Calculated properties

Crystal; Symmetry; Theory; Magnetic moment per formula unit [μB]
strontium gold oxide SrAuO2; C2/m; r²SCAN; 0.00